Calculated properties

Compound	Symmetry	Case	Theory	Result
Rb₃TeS₂	#189	-	r2SCAN+rVV10 shifted to the HSE06 gap	refractive index at long wavelengths 1.95; electronic permittivity 3.80; refractive index at 589 nm 2.11; birefringence at long wavelengths 0.500; birefringence at 589 nm 0.760; onset of direct absorption at 1 per μm 2.94 eV
Ge₂SiS₄	#14	sulfur-on-germanium antisite defect, lattice site 4e (0.03, 0.17, 0.28), growth environment where the defect forms most readily	r2SCAN+rVV10 with HSE06 band edges	formation energy with Fermi level in mid gap 1.73 eV
Y₈As₃PSe₄	#166	-	r2SCAN meta-GGA	states at the Fermi level per eV per atom of its element (Y 4d) 0.60; states at the Fermi level per eV per atom of its element (As 4s) 0.003; states at the Fermi level per eV per atom of its element (As 4p) 0.078; states at the Fermi level per eV per atom of its element (P 3p) 0.061; states at the Fermi level per eV per atom of its element (Se 4p) 0.081
Na₂CdBr₄	#65	-	r2SCAN+rVV10 shifted to the HSE06 gap	refractive index at long wavelengths 1.80; electronic permittivity 3.22; refractive index at 589 nm 1.83; birefringence at long wavelengths 0.021; birefringence at 589 nm 0.024; Abbe number 29